1. tetragonal Ge2O8ScTa (I-4m2, tetragonal): DFT (r2SCAN) longitudinal e_max 0.57 C/m², piezoelectric coefficient d_33 maximized over crystal orientation 2.9 pC/N, maximum shear piezoelectric charge constant 6.6 pC/N, magnitude of the hydrostatic piezoelectric strain constant 0.0 pC/N, maximum longitudinal piezoelectric voltage coefficient g_33* 19.7 mV m/N, maximum thickness-mode electromechanical coupling coefficient k_t² 0.6 %
2. monoclinic Ga2SSe2 (Cc, monoclinic): DFT (r2SCAN) longitudinal e_max 0.18 C/m², piezoelectric coefficient d_33 maximized over crystal orientation 2.8 pC/N, maximum shear piezoelectric charge constant 6.5 pC/N, magnitude of the hydrostatic piezoelectric strain constant 2.4 pC/N, maximum longitudinal piezoelectric voltage coefficient g_33* 33.2 mV m/N, maximum thickness-mode electromechanical coupling coefficient k_t² 0.4 %
3. Ba2LaInSe5 (Cmc21): r2SCAN+rVV10 and r2SCAN longitudinal e_max 0.22 C/m², piezoelectric coefficient d_33 maximized over crystal orientation 6.2 pC/N, maximum shear piezoelectric charge constant 13.5 pC/N, magnitude of the hydrostatic piezoelectric strain constant 2.4 pC/N, maximum longitudinal piezoelectric voltage coefficient g_33* 50.8 mV m/N, maximum thickness-mode electromechanical coupling coefficient k_t² 0.7 %
4. tetragonal CuPS4Sr (I-4, tetragonal): r2SCAN+rVV10 and r2SCAN longitudinal e_max 0.39 C/m², piezoelectric coefficient d_33 maximized over crystal orientation 19.9 pC/N, maximum shear piezoelectric charge constant 95.7 pC/N, magnitude of the hydrostatic piezoelectric strain constant 0.0 pC/N, maximum longitudinal piezoelectric voltage coefficient g_33* 173 mV m/N, maximum thickness-mode electromechanical coupling coefficient k_t² 3.2 %
5. tetragonal Al2MgTe4 (I-42m, tetragonal): r2SCAN+rVV10 and r2SCAN longitudinal e_max 0.13 C/m², piezoelectric coefficient d_33 maximized over crystal orientation 2.8 pC/N, maximum shear piezoelectric charge constant 5.3 pC/N, magnitude of the hydrostatic piezoelectric strain constant 0.0 pC/N, maximum longitudinal piezoelectric voltage coefficient g_33* 36.4 mV m/N, maximum thickness-mode electromechanical coupling coefficient k_t² 0.3 %
6. rhombohedral Sb2SeTe2 (R3m, rhombohedral): r2SCAN+rVV10 and r2SCAN longitudinal e_max 1.93 C/m², piezoelectric coefficient d_33 maximized over crystal orientation 58.3 pC/N, maximum shear piezoelectric charge constant 113 pC/N, magnitude of the hydrostatic piezoelectric strain constant 18.8 pC/N, maximum longitudinal piezoelectric voltage coefficient g_33* 94.6 mV m/N, maximum thickness-mode electromechanical coupling coefficient k_t² 6.1 %
7. triclinic O6Sc2VZn (P1, triclinic): r2SCAN+U and HSE06 longitudinal e_max 3.12 C/m², piezoelectric coefficient d_33 maximized over crystal orientation 19.5 pC/N, maximum shear piezoelectric charge constant 30.4 pC/N, magnitude of the hydrostatic piezoelectric strain constant 18.2 pC/N, maximum longitudinal piezoelectric voltage coefficient g_33* 69.5 mV m/N, maximum thickness-mode electromechanical coupling coefficient k_t² 18.2 %
8. orthorhombic BaMo2O11Se2 (Cmc21, orthorhombic): DFT (r2SCAN) longitudinal e_max 0.33 C/m², piezoelectric coefficient d_33 maximized over crystal orientation 5.6 pC/N, maximum shear piezoelectric charge constant 10.7 pC/N, magnitude of the hydrostatic piezoelectric strain constant 4.0 pC/N, maximum longitudinal piezoelectric voltage coefficient g_33* 60.0 mV m/N, maximum thickness-mode electromechanical coupling coefficient k_t² 1.6 %
9. rhombohedral NbO12P3Ti (R3c, rhombohedral): DFT (r2SCAN) longitudinal e_max 0.11 C/m², piezoelectric coefficient d_33 maximized over crystal orientation 2.3 pC/N, maximum shear piezoelectric charge constant 2.2 pC/N, magnitude of the hydrostatic piezoelectric strain constant 1.6 pC/N, maximum longitudinal piezoelectric voltage coefficient g_33* 21.0 mV m/N, maximum thickness-mode electromechanical coupling coefficient k_t² 0.2 %
10. Ti2FePtSb2 (I-42d): DFT (r2SCAN) longitudinal e_max 1.78 C/m², piezoelectric coefficient d_33 maximized over crystal orientation 13.5 pC/N, maximum shear piezoelectric charge constant 31.5 pC/N, magnitude of the hydrostatic piezoelectric strain constant 0.0 pC/N, maximum longitudinal piezoelectric voltage coefficient g_33* 41.6 mV m/N, maximum thickness-mode electromechanical coupling coefficient k_t² 4.3 %
11. trigonal AsCaMg2Sb (P3m1, trigonal): r2SCAN+rVV10 and r2SCAN longitudinal e_max 0.10 C/m², piezoelectric coefficient d_33 maximized over crystal orientation 1.3 pC/N, maximum shear piezoelectric charge constant 2.3 pC/N, magnitude of the hydrostatic piezoelectric strain constant 0.5 pC/N, maximum longitudinal piezoelectric voltage coefficient g_33* 10.1 mV m/N, maximum thickness-mode electromechanical coupling coefficient k_t² 0.1 %
12. chalcopyrite-ordered In0.5Ga0.5As: r2SCAN+rVV10 and r2SCAN longitudinal e_max 0.14 C/m², piezoelectric coefficient d_33 maximized over crystal orientation 1.5 pC/N, maximum shear piezoelectric charge constant 2.7 pC/N, magnitude of the hydrostatic piezoelectric strain constant 0.0 pC/N, maximum longitudinal piezoelectric voltage coefficient g_33* 11.2 mV m/N, maximum thickness-mode electromechanical coupling coefficient k_t² 0.1 %
13. tetragonal CrInMgO4 (P4122, tetragonal): r2SCAN+U and HSE06 longitudinal e_max 0.00 C/m², piezoelectric coefficient d_33 maximized over crystal orientation 0.0 pC/N, maximum shear piezoelectric charge constant 0.3 pC/N, magnitude of the hydrostatic piezoelectric strain constant 0.0 pC/N, maximum longitudinal piezoelectric voltage coefficient g_33* 0.0 mV m/N, maximum thickness-mode electromechanical coupling coefficient k_t² 0.0 %
14. Ag2MnSiS4 (I-42m): r2SCAN and HSE06 longitudinal e_max 0.30 C/m², piezoelectric coefficient d_33 maximized over crystal orientation 7.0 pC/N, maximum shear piezoelectric charge constant 12.6 pC/N, magnitude of the hydrostatic piezoelectric strain constant 0.0 pC/N, maximum longitudinal piezoelectric voltage coefficient g_33* 96.6 mV m/N, maximum thickness-mode electromechanical coupling coefficient k_t² 1.3 %
15. orthorhombic Cd2SSe2Zn (Cmc21, orthorhombic): r2SCAN+rVV10 and r2SCAN longitudinal e_max 0.40 C/m², piezoelectric coefficient d_33 maximized over crystal orientation 7.1 pC/N, maximum shear piezoelectric charge constant 10.3 pC/N, magnitude of the hydrostatic piezoelectric strain constant 0.1 pC/N, maximum longitudinal piezoelectric voltage coefficient g_33* 78.1 mV m/N, maximum thickness-mode electromechanical coupling coefficient k_t² 1.8 %
16. hexagonal AlFeS7Sm3 (P63, hexagonal): r2SCAN and PBEsol+U longitudinal e_max 1.12 C/m², piezoelectric coefficient d_33 maximized over crystal orientation 18.6 pC/N, maximum shear piezoelectric charge constant 20.0 pC/N, magnitude of the hydrostatic piezoelectric strain constant 5.5 pC/N, maximum longitudinal piezoelectric voltage coefficient g_33* 106 mV m/N, maximum thickness-mode electromechanical coupling coefficient k_t² 8.0 %